DFT results

formula & symmetry & case & functional & remark & result \\
\hline
tetragonal Ga$_2$ZnIr & P4$_2$/mnm, no. 136 & - & r2SCAN & without spin-orbit coupling & calculated bandgap 0.0 eV \\
orthorhombic In$_5$Ag$_2$Ba & Immm, no. 71 & - & r2SCAN & - & modulus of rigidity 24 GPa; E 61 GPa \\
CuMnBO3 & P1 & - & r2SCAN+U & - & altermagnetic (AM) stabilisation energy ΔE = min(E$_{non}$-AM) − min(E$_{AM}$) -0.9 meV per magnetic atom \\
trigonal Al$_5$GaN$_3$P$_3$ & P3m1, no. 156 & - & rMGGAC & doubtful: the gap is so narrow that the bands may be inverted & m$_e$* 0.23 m₀ \\
tetragonal Cu$_4$MgAs$_2$ & P4$_2$/mnm, no. 136 & - & r2SCAN & - & ⟨ε$_2$^inter⟩ (800–2500 nm) 13 \\
hexagonal ordered InSe$_{0.75}$S$_{0.25}$ & P6$_3$mc, no. 186 & hole carriers & HSE06 + spin-orbit coupling & - & absolute Seebeck coefficient S(T = 300 K) at doping level N = 1e+18 cm⁻³ 460 uV/K \\
monoclinic InTl$_4$Br$_7$ & C2/m, no. 12 & - & r2SCAN+rVV10 & - & indium electric field gradient (V$_{zz}$) 13.0 ×10²¹ V/m²; EFG asymmetry parameter η at the In site 0.21; absolute value of eQV_zz/h at the indium nucleus 244 MHz; highest In NQR frequency 40.4 MHz \\
monoclinic AgBSe$_2$ & Cc, no. 9 & at 4 GPa & PET-MAD-S 1.6 (machine-learned potential) & - & lowest zone-centre optic mode frequency (negative when imaginary) 33.90 1/cm \\